formula & symmetry & case & theory & remark & result \\
\hline
InTeS & P2_1/c & - & HSE06 + spin-orbit coupling & - & undoped Seebeck coefficient at room temperature in the density-of-states scattering model -725 μV/K; undoped Seebeck coefficient at 600 K in the density-of-states scattering model -372 μV/K; undoped Seebeck coefficient at 900 K in the density-of-states scattering model -254 μV/K \\
Ba2SH2 & I4/mmm & - & HSE06 & - & volume per atom 23 Å^3/atom \\
BaSrMg2F8 & I-4 & - & r²SCAN & signs depend on the cell's orientation & d31 (SHG) -0.02 pm/V; d14 (SHG) -0.01 pm/V \\
AsF4 & P1 & at 4.5 gigapascals & r2SCAN+D3(BJ) & - & lowest zone-centre optic mode frequency (negative when imaginary) 23.19 1/cm \\